First-principles data

r²SCAN predicts that elemental silicon has a unit-cell volume of 161.0 Å³ and a number of atoms in the cell of 8.

rev-vdW-DF2 predicts that MoWTe4 (P-6m2) has a volume of the unit cell of 152.4 Å³ and a number of formula units Z of 1.